Simulation summary

DFT-r2SCAN gives Sr$_{6}$GaN$_{5}$ (#193) a mass-specific heat capacity at room temperature of 0.403 J/(g K).

DFT-PBEsol predicts that Pd$_{6}$NiBi (#123) has an electronic density of states near the Fermi level (within about 0.2 eV) of 1.423 states/eV per atom, a spin polarisation in the vicinity of the Fermi level of -42.52 %, an arithmetic mean of the Voigt and Reuss shear moduli of 41.53 GPa, a VRH Young's modulus of 115.3 GPa, an elastic tensor component C$_{11}$ of 210.7 GPa and an elastic tensor component C$_{12}$ of 154.7 GPa.

DFT-r2SCAN gives Zr$_{3}$Pt$_{4}$Sb$_{4}$ (#7) a D$_{calc}$ of 10.04 g/cm^3, a decomposition energy ΔE$_{d}$ (compound minus competing phases) of 6 meV per atom and an atomisation energy per atom of 5.54 eV per atom.

DFT-r2SCAN gives Y2FeRuSi2 (P-4m2) a bulk resistivity times mean free path along the axis where the product is largest of 35.5 ×10⁻¹⁶ Ω m² and a transport spin polarization of 26 %.

r²SCAN with HSE06 band edges gives a missing N atom in chalcopyrite ZnSnN$_{2}$ (in equilibrium with the phases into which the crystal would decompose) a defect formation energy at the valence band maximum (q = +1) of -0.34 eV and a defect formation energy at the valence band maximum (q = 0) of 0.83 eV.

DFT-HSE06 gives Sr$_{4}$MoO$_{6}$ (#15) an electronic contribution to the dielectric constant of 3.98, a real part of the refractive index of 2.00, a Δn of 0.110, an electronic zero-frequency reflectivity R(0) of 0.111 and an electronic polarizability volume of 19.9 Å³ per formula unit.

r²SCAN+rVV10 with HSE06 band edges gives C on P's site in BaP4Te2 (Pnma) (site 8d at 0.07 0.01 0.46) a ZPL of the conduction-band-to-defect transition (initial charge state 0) of 1.16 eV, a relaxation energy E$_{rel}$ (electron capture, initial charge 0) of 0.31 eV, an average phonon energy for electron capture in charge state 0 of 36 meV, a Huang–Rhys factor (lower bound) for electron capture in the 0 charge state of 8.7, a classical electron capture barrier ΔE$_{b}$ (initial charge 0) of 0.58 eV and an emission peak energy for radiative electron capture in charge state 0 of 0.85 eV.

DFT-r2SCAN predicts that scolecite (CaAl$_{2}$Si$_{3}$O$_{10}$·3H$_{2}$O) has a hull distance of 8 meV per atom, an atomisation energy per atom of 5.40 eV per atom and a D$_{calc}$ of 2.29 g/cm^3. Measurements on CaAl2Si3O10·3H2O (Cc) find a density of 2.27 g/cm³ (scolecite, calculated from X-ray cell and analysis).

DFT-HSE06 predicts that C on Sb's site in Sr5Al2Sb6 (Pnma) (site 8d at 0.17 0.56 0.17) has a (0/-) charge transition level above the VBM of 0.02 eV and a (0/-) charge transition level below the CBM of 1.27 eV.

DFT-r2SCAN gives CaAgAs$_{2}$ (#62) a shear modulus of elasticity of 21 GPa and a tensile modulus of 56 GPa.

DFT-r2SCAN gives Zr$_{2}$TiPt$_{9}$ (#123) an ε′(633 nm) of 20 and an imaginary dielectric function ε$_{2}$(633 nm) of 37.

DFT-PBEsol predicts that Cd$_{2}$Hg$_{2}$Se$_{3}$Te (#160) (remark: without LO-TO splitting) has a highest optical phonon frequency at Γ of 188 cm^-1.

DFT-r2SCAN gives the (111) surface of ScSbO4 (P21212) a surface formation energy of 1.5 J/m^2.

DFT-r2SCAN predicts that SrPdScSe$_{3}$ (#63) has a Sr-site V$_{zz}$ of 0.87 ×10²¹ V/m², a η$_{Q}$(Sr) of 0.52, a modulus of the strontium nuclear quadrupole coupling e²Qq/h of 6.42 MHz, a highest pure quadrupole resonance frequency of strontium of 1.05 MHz, a Sc-site V$_{zz}$ of 1.08 ×10²¹ V/m² and a η$_{Q}$(Sc) of 0.61.

r²SCAN and r²SCAN+rVV10 predicts that triclinic C5H8LiNO4 (P1) (remark: signs depend on the cell's orientation) has a linear electro-optic coefficient r$_{12}$ of -0.38 pm/V, a linear electro-optic coefficient r$_{13}$ of 0.37 pm/V, a linear electro-optic coefficient r$_{42}$ of 0.25 pm/V, a linear electro-optic coefficient r$_{33}$ of -0.15 pm/V, a linear electro-optic coefficient r$_{23}$ of 0.11 pm/V and a linear electro-optic coefficient r$_{51}$ of -0.08 pm/V.

DFT-r2SCAN predicts that the (100) face of Ta$_{4}$Os (#87) has a WF of 3.9 eV.

DFT-HSE06 gives a missing As atom in Be$_{2}$Sn$_{2}$As$_{3}$P (#5) (site 2a at 0 0.8 0) a (+/0) charge transition level above the VBM of 0.63 eV, a (+/0) charge transition level below the CBM of 0.73 eV, a (0/-) charge transition level above the VBM of 0.89 eV and a (0/-) charge transition level below the CBM of 0.47 eV.

DFT-r2SCAN predicts that BaPd$_{4}$F$_{12}$ (#229) has a volume of 17 Å3/atom.

N12 gives Cu$_{2}$ZnGeTe$_{4}$ (#121) (+1% biaxial strain in the (110) plane) a volume of 27 Å3/atom.

DFT-r2SCAN gives BaSr5As3 (P-1) a heat of formation of -1.1 eV per atom.

DFT-r2SCAN predicts that BiMgIO$_{6}$ (#149) has an avg. Bader charge (Bi) of 2.14 e, an avg. Bader charge (Mg) of 1.76 e, an avg. Bader charge (I) of 3.64 e and an avg. Bader charge (O) of -1.26 e.

DFT-r2SCAN predicts that Ca$_{2}$Pd$_{2}$In (#15) (remark: metallic, and in good metals electrons carry most of the heat) has a Wiedemann–Franz electronic thermal conductivity at room temperature of 37 W/(m K), a Pugh's ductility index (B/G) of 2.45, a compressional wave velocity of 4.09 km s⁻¹, a transverse speed of sound of 2.10 km s⁻¹, a v$_{m}$ of 2.35 km s⁻¹, a Debye temperature (Θ$_{D}$) of 247 K and a κ$_{L}$,min of 0.57 W/(m K).

r²SCAN+rVV10 gives Y$_{5}$S$_{7}$ (#12) a magnetization M of 0.0 Bohr magnetons per atom.

r²SCAN+rVV10 predicts that Cs3Nd2HoTe6 (C2/m) has an average electron effective mass of 0.47 m₀.

DFT-r2SCAN gives LuInNb$_{2}$O$_{8}$ (#8) a volume of 15 Å3/atom.

DFT-r2SCAN gives Ba$_{5}$Mg$_{2}$ (#72) a hull distance of 34 meV per atom, an atomisation energy per atom of 1.95 eV per atom and a D$_{calc}$ of 3.38 g/cm^3.

r²SCAN+rVV10 gives C$_{14}$H$_{11}$FN$_{2}$O$_{3}$ (#9) a F-site V$_{zz}$ of 27.4 ×10²¹ V/m² and a η$_{Q}$(F) of 0.20.

DFT-r2SCAN predicts that Ta$_{4}$Nb$_{4}$Re (#12) has a volume of 18 Å3/atom.

DFT-r2SCAN gives Tl2Cd2TeO6 (C2/m) a heat of formation of -1.1 eV per atom.

DFT-r2SCAN gives the (1 3 0) surface plane of orthorhombic Pt2CuB (Cmcm, No. 63) (remark: on (130), O next to B, H to Cu and Pt) an E$_{ads}$(dissociated H$_{2}$O, adjacent fragments, r2SCAN) of -1.61 eV.

r²SCAN+rVV10 gives P-62m Pd2Si(11-21) on P42/mnm MgF2(101) a shortest nearest-neighbor distance across the interface of 1.94 Å and an interfacial dipole of 0.91 eV.

SevenNet-l3i5 (machine-learned potential) gives Pt$_{2}$Pd$_{3}$ (#139) (+1% biaxial strain in the (110) plane) an E$_{strain}$ of 1.380 meV per atom and a mean in-plane stress σ$_{∥}$ (positive = tensile) of 1.380 GPa.